First-principles data

Cl1 O1 Sc1 (space group Pmmn), native Sc interstitial, optimal growth conditions for forming the defect by r2SCAN+rVV10 with HSE06 band edges (remark: further charges may be stable) → formation energy with the Fermi level at midgap -1.83 eV
Ag1 Bi1 Cl2 S1 (space group Cmcm), Ag-on-Bi antisite, optimal growth conditions for forming the defect by r2SCAN with HSE06 band edges (remark: further charges may be stable) → formation energy with the Fermi level at midgap 0.38 eV
ordered Cd0.5Zn0.5Te (space group Cm), native Cd interstitial, optimal growth conditions for forming the defect by r2SCAN+rVV10 with HSE06 band edges → formation energy with the Fermi level at midgap 1.76 eV
Cu1 S3 Sc1 Sr1 (space group Cmcm), Sr-on-Cu antisite, optimal growth conditions for forming the defect by r2SCAN with HSE06 band edges → formation energy with the Fermi level at midgap 4.30 eV
O1 S2 Y2 (space group P21/c), native Y interstitial, optimal growth conditions for forming the defect by r2SCAN with HSE06 band edges (remark: further charges may be stable) → formation energy with the Fermi level at midgap 4.28 eV
S3 Si1 Tl2 (space group P-1), native Si interstitial, optimal growth conditions for forming the defect by r2SCAN+rVV10 with HSE06 band edges (remark: further charges may be stable) → formation energy with the Fermi level at midgap 2.35 eV
As3 N1 Sn2 Zn2 (space group C2), vacancy on the As sublattice, Wyckoff position 2a at (0, 0.73, 0), chemical potentials set by the host's decomposition phases by r2SCAN with HSE06 band edges (remark: further charges may be stable) → formation energy with the Fermi level at midgap 0.70 eV
Ag6Mo10O33 (space group P-1), Mo vacancy, site 2i at 0.18 -0.0 0.68, in equilibrium with the phases into which the crystal would decompose by r2SCAN with HSE06 band edges (remark: further charges may be stable) → formation energy with the Fermi level at midgap 4.21 eV
Cl1 Ga1 Te1 (space group Pnnm), Si-on-Ga substitution, optimal growth conditions for forming the defect by r2SCAN+rVV10 with HSE06 band edges → formation energy with the Fermi level at midgap 1.19 eV
HfZrO4 (space group P-4m2), interstitial Hf, in the growth that favours it most by r2SCAN with HSE06 band edges (remark: further charges may be stable) → formation energy with the Fermi level at midgap 0.02 eV
S3 Sr2 Zn1 (space group Pnma), Al-on-Zn substitution, optimal growth conditions for forming the defect by r2SCAN with HSE06 band edges (remark: further charges may be stable) → formation energy with the Fermi level at midgap -0.36 eV
C21H14BrClN2 (space group P-1), Cl vacancy, in equilibrium with the phases into which the crystal would decompose by r2SCAN+rVV10 with HSE06 band edges (remark: further charges may be stable) → formation energy with the Fermi level at midgap 1.21 eV
NaW2O5(AsO4) (space group P212121), As vacancy, in the growth that favours it most by r2SCAN with HSE06 band edges (remark: further charges may be stable) → formation energy with the Fermi level at midgap 5.65 eV
hexagonal InGaO3, Ga-on-In antisite, optimal growth conditions for forming the defect by r2SCAN with HSE06 band edges → formation energy with the Fermi level at midgap 0.34 eV
H2 O2 Sr1 (space group Pnma), Na-on-Sr substitution, optimal growth conditions for forming the defect by r2SCAN with HSE06 band edges (remark: further charges may be stable) → formation energy with the Fermi level at midgap 0.35 eV
I2 O1 Ta1 (space group C2/m), N-on-O substitution, in equilibrium with the host's decomposition products by r2SCAN+rVV10 with HSE06 band edges → formation energy with the Fermi level at midgap 2.40 eV
enargite-type Cu3SbS4, interstitial H, optimal growth conditions for forming the defect by r2SCAN with HSE06 band edges (remark: further charges may be stable) → formation energy with the Fermi level at midgap 1.35 eV
CdSe (space group P63mc), Y on Cd's site, site 2a at 0 0 0, in the growth that favours it most by r2SCAN+rVV10 with HSE06 band edges → formation energy with the Fermi level at midgap 0.28 eV
N4 W1 Zn3 (space group Pmn21), Ce-on-Zn substitution, Wyckoff position 2a at (0, 0.17, 0), chemical potentials set by the host's decomposition phases by r2SCAN with HSE06 band edges → formation energy with the Fermi level at midgap 1.69 eV
In1 Mg2 N4 P1 (space group Pmn21), Pr-on-In substitution, in equilibrium with the host's decomposition products by r2SCAN with HSE06 band edges → formation energy with the Fermi level at midgap 0.48 eV
Al1 O4 Ta1 (space group Pbcn), Ti-on-Ta substitution, optimal growth conditions for forming the defect by r2SCAN with HSE06 band edges (remark: further charges may be stable) → formation energy with the Fermi level at midgap 0.39 eV
SrCa5O6 (space group C2/m), La on Ca's site, site 4h at 0 0.17 0.5, in the growth that favours it most by r2SCAN with HSE06 band edges → formation energy with the Fermi level at midgap -1.19 eV
La1 O1 P1 Zn1 (space group P4/nmm), Li-on-Zn substitution, optimal growth conditions for forming the defect by r2SCAN with HSE06 band edges → formation energy with the Fermi level at midgap -0.31 eV
Mg1 Mo1 O6 Sr2 (space group I4/m), F-on-O substitution, 8h site at (0.22, 0.29, 0), under the most favorable growth conditions for the defect by r2SCAN with HSE06 band edges (remark: further charges may be stable) → formation energy with the Fermi level at midgap -0.94 eV
In1 Te1 (space group R-3m), Br-on-Te substitution, optimal growth conditions for forming the defect by r2SCAN+rVV10 with HSE06 band edges → formation energy with the Fermi level at midgap 0.85 eV
Ag1 La1 O1 S1 (space group P4/nmm), N-on-O substitution, optimal growth conditions for forming the defect by r2SCAN with HSE06 band edges (remark: The perfect crystal gains by a distortion that a defect or a carrier set off in another calculation, so it is probably unstable at 0 K, and these numbers are for the undistorted form) → formation energy with the Fermi level at midgap 3.12 eV
K3Ge(OH)S3·H2O (space group P-1), vacancy on the H sublattice, 2i site at (0.36, 0.08, 0.38), in equilibrium with the host's decomposition products by r2SCAN with HSE06 band edges → formation energy with the Fermi level at midgap 0.79 eV
Ag1 Au1 O2 (space group P21/c), N-on-O substitution, in equilibrium with the host's decomposition products by r2SCAN with HSE06 band edges → formation energy with the Fermi level at midgap 3.57 eV
Ga4 Ge1 Sb2 Te1 (space group I-42m), Sb-on-Ge antisite, optimal growth conditions for forming the defect by r2SCAN+rVV10 with HSE06 band edges → formation energy with the Fermi level at midgap 0.44 eV
α-NaFeO2-type KBiS2, native S interstitial, optimal growth conditions for forming the defect by r2SCAN+rVV10 with HSE06 band edges (remark: further charges may be stable) → formation energy with the Fermi level at midgap 1.42 eV
LiTbSe2 (space group R-3m), interstitial Se, in the growth that favours it most by r2SCAN with HSE06 band edges (remark: further charges may be stable) → formation energy with the Fermi level at midgap 1.65 eV
Bi2 O10 Se3 (space group C2/c), N-on-O substitution, 8f site at (0.21, 0.4, 0.02), in equilibrium with the host's decomposition products by r2SCAN with HSE06 band edges → formation energy with the Fermi level at midgap 4.00 eV